RbKNbF6 (space group P-31c) by r2SCAN → distance between the nearest niobium and fluorine atoms 1.99 angstrom, distance between the nearest potassium and fluorine atoms 2.66 angstrom, distance between the nearest rubidium and fluorine atoms 2.81 angstrom
AuAgS (space group P2_1/m) by r2SCAN → bulk modulus K 32 GPa
Ga4Rh4Ba3 (space group I-43m) by r2SCAN → PDOS(EF) of barium 5d orbitals per eV per atom of Ba 0.55, PDOS(EF) of rhodium 4d orbitals per eV per atom of Rh 0.81, PDOS(EF) of gallium 4s orbitals per eV per atom of Ga 0.11, PDOS(EF) of gallium 4p orbitals per eV per atom of Ga 0.58
amorphous SiN0.351 (2.586 g/cc) by r2SCAN+rVV10 (remark: a learned potential made the glass; this method failed its lab check; its conductivities tend to be low) → Allen-Feldman thermal conductivity at 300 K 0.828 W/(m K), thermal diffusivity α at 300 K 0.448 mm²/s
ZrHf3O8 (space group P-1), aluminum dopant on a zirconium site (AlZr), defect formation energy minimized over growth conditions by r2SCAN with HSE06 band edges → midgap formation energy 1.05 eV
gibbsite aluminum hydroxide (space group P2_1/c) by r2SCAN+rVV10 → average phonon frequency of the Al atoms 431 cm-1, average phonon frequency of the O atoms 487 cm-1, average phonon frequency of the H atoms 1704 cm-1
Ga3Ho (space group P6_3/mmc) by r2SCAN → ωp 3.75 eV, r.m.s. Fermi speed 5.59 ×10⁵ m/s, bulk resistivity × electron mean free path 21.6 ×10⁻¹⁶ Ω m², lowest plasma frequency ωp 3.48 eV, maximum Drude plasma frequency 4.24 eV, ρλ product along the best axis 17.7 ×10⁻¹⁶ Ω m²
CdHgMg2Se4 (space group I-42m) by HSE06 → net magnetization 0.00 μ_B/atom
BiYO3 (space group R-3) by r2SCAN → lattice vibrational free energy at 50 K 50 meV atom⁻¹, lattice vibrational free energy at 100 K 47 meV atom⁻¹, lattice vibrational free energy at 200 K 34 meV atom⁻¹, lattice vibrational free energy at 298 K 12 meV atom⁻¹, lattice vibrational free energy at 600 K -95 meV atom⁻¹, lattice vibrational free energy at 1000 K -295 meV atom⁻¹
TiSrGeO5 (space group P2_1/c), valence-band holes by r2SCAN with spin–orbit coupling → (S²σ/τ)_max at T = 300 K 18 ×10¹⁰ W/(m K² s), (S²σ/τ)_max at T = 600 K 26 ×10¹⁰ W/(m K² s), (S²σ/τ)_max at T = 900 K 27 ×10¹⁰ W/(m K² s)
Nb2TaTi8 (space group C2/m) by r2SCAN → distance between the nearest titanium and niobium atoms 2.70 angstrom, Ti–Ti nearest-neighbor distance 2.77 angstrom, distance between the nearest titanium and tantalum atoms 2.79 angstrom
RuV3Zr2 (space group R-3m) by r2SCAN → width of the photon-energy range with hyperbolic dispersion 0.00 eV, average imaginary part of the interband relative permittivity (800–2500 nm) 51
amorphous Co-P-B (24 at.% P and 14 at.% B, balance Co) by r2SCAN (remark: a learned potential made the glass) → harmonic heat capacity at 500 K 0.514 J/g·K, harmonic heat capacity at 600 K 0.524 J/g·K
WV3Ta2 (space group R-3m) by r2SCAN → electronic density of states near the Fermi level (within about 0.4 eV) 0.708 states/eV per atom
amorphous titanium tantalum oxide (Ti0.71Ta0.29O2.145) by r2SCAN+rVV10 (remark: a learned potential made the glass) → density ρ 5.250 g/cc, Young's modulus 104.824 GPa, mean number of nearest neighbours around a cation 5.542, average distance between bonded atoms 1.938 angstrom, formation energy -3.198 eV atom⁻¹
Al2IrLu (space group Cmcm) by r2SCAN → formation energy per atom -0.94 eV atom⁻¹